DFT results

Bi4Te3Se3 (R3m)
functional: r2SCAN+rVV10
one-dimensional rms displacement of Bi atoms at 298 K: 0.116 Å
one-dimensional rms displacement of Te atoms at 298 K: 0.110 Å
one-dimensional rms displacement of Se atoms at 298 K: 0.105 Å

InAl2NAs2 (I-4m2), +3% biaxial strain in the (001) plane, other dimensions held
functional: TPSSh
theoretical lowest direct band-gap energy E_dir: 0.288 eV

SrPtGa6 (P4/mmm)
functional: r2SCAN
electric field gradient V_zz at Sr: 2.97 ×10²¹ V/m²
η of the EFG at Sr: 0.00
size of the Sr NMR quadrupolar coupling C_Q: 21.9 MHz
highest ν_NQR(Sr): 3.65 MHz

Ca2MnIr4P3 (P-4m2, No. 115)
functional: r2SCAN with spin–orbit coupling
m_orb(Mn) for M ∥ c: 0.049 μB